| compound | symmetry | functional | result |
|---|---|---|---|
| Ag2BeO4Si | C222, no. 21 | r²SCAN | unit-cell volume (16 atoms) 188.0 Å³ |
| C2Co3Mg2Ni3 | P-4m2, no. 115 | GGA-PBEsol | unit-cell volume 105.2 Å³; number of atoms in the cell 10 |
| C5GePb6 | P3m1, no. 156 | rev-vdW-DF2 | unit-cell volume (12 atoms) 251.6 Å³ |
| STe2V2 | P-6m2, no. 187 | GGA-PBEsol | unit-cell volume (Z = 1) 106.4 Å³ |
| As2Mn2O7 | C2/c, no. 15 | r²SCAN+U | unit-cell volume 559.7 Å³; number of atoms in the cell 44 |
| Ge4Ni7Y3 | C2/m, no. 12 | r²SCAN | unit-cell volume (Z = 2) 423.9 Å³; volume per atom 15.14 Å³ |
| AuLaSi | I4_1md, no. 109 | r²SCAN | unit-cell volume 280.4 Å³; number of formula units Z 4; volume per atom 23.37 Å³ |
| AlSiTc | I4mm, no. 107 | r²SCAN | unit-cell volume 80.10 Å³; number of formula units Z 2 |
| BaCuEr2O5 | Pnma, no. 62 | BLYP | unit-cell volume (Z = 4) 514.1 Å³ |
| AlInN5Sc3 | Cm, no. 8 | SevenNet-l3i5+D3(BJ) (machine-learned potential) | unit-cell volume (20 atoms) 219.7 Å³ |
| SiZr | Cmmm, no. 65 | r²SCAN | unit-cell volume 73.15 Å³; number of formula units Z 2 |
| LaO8Ta2Y | P2, no. 3 | GGA-PBE | unit-cell volume 160.2 Å³; number of atoms in the cell 12 |
| Ga2In3P2Sb3 | R3m, no. 160 | GAM | unit-cell volume (hexagonal axes) 934.9 Å³; number of atoms in the cell 30 |
| RbBiSeTe | R3m | MACE-MPA-0 (machine-learned potential) | unit-cell volume (hexagonal axes) 439.7 Å³; number of formula units Z 3 |
| Cl3CrRb | C2/c, no. 15 | r²SCAN+U+rVV10 | unit-cell volume (Z = 4) 518.8 Å³ |
| Al2NiPt | Fm-3m, no. 225 | HSE06 | unit-cell volume 210.4 Å³; number of atoms in the cell 16 |
| Sb2SeTe2 | R3m, no. 160 | PBE+D4 | unit-cell volume (hexagonal axes, 15 atoms) 449.3 Å³ |
| BGa3P3Sb | Amm2, no. 38 | PET-OMat-S (machine-learned potential) | unit-cell volume 324.3 Å³; number of atoms in the cell 16; volume per atom 20.27 Å³ |
| CaO4Ti2 | I4_1/a, no. 88 | r²SCAN+U | unit-cell volume (Z = 4) 353.9 Å³; volume per atom 12.64 Å³ |
| O6ReW | Pmma, no. 51 | LDA | unit-cell volume 186.6 Å³; number of atoms in the cell 16; volume per atom 11.66 Å³ |
| fcc Cu | - | GGA-PBEsol | unit-cell volume 45.37 Å³; number of atoms in the cell 4; volume per atom 11.34 Å³ |
| O4SiTi | P2/c, no. 13 | r²SCAN | unit-cell volume 106.8 Å³; number of formula units Z 2; volume per atom 8.898 Å³ |
| La2S3 | P2_1/m, no. 11 | r²SCAN | unit-cell volume (10 atoms) 272.2 Å³; volume per atom 27.22 Å³ |
| CrCu3Te4 | P-43m | MACE-MPA-0 (machine-learned potential) | unit-cell volume 215.1 Å³; number of atoms in the cell 8; volume per atom 26.89 Å³ |
| HgSeSn4Te4 | R3m, no. 160 | HSE06 | unit-cell volume (hexagonal axes, 30 atoms) 931.4 Å³ |
| Al2B6Cr6Ga | C2/m, no. 12 | PET-MAD-S 1.6 (machine-learned potential) | unit-cell volume 277.6 Å³; number of formula units Z 2 |
| Ag2AuS2 | I4/mmm, no. 139 | r²SCAN | unit-cell volume 207.2 Å³; number of formula units Z 2 |
| Cu2HgBr3I | P1 | GGA-PBEsol | unit-cell volume 197.5 Å³; number of formula units Z 1 |
| BN | P6_3/mmc, no. 194 | optB88-vdW | unit-cell volume (4 atoms) 35.95 Å³; volume per atom 8.986 Å³ |
| Tl2Pb2Zr2TaNbO12 | Pm | r²SCAN | unit-cell volume (20 atoms) 279.2 Å³ |
| N2TaTi | P-6, no. 174 | MACE-MPA-0 (machine-learned potential) | unit-cell volume (Z = 3) 128.8 Å³ |
| O5PbTi2 | Pmmn, no. 59 | PET-MAD-S 1.6 (machine-learned potential) | unit-cell volume 213.0 Å³; number of atoms in the cell 16 |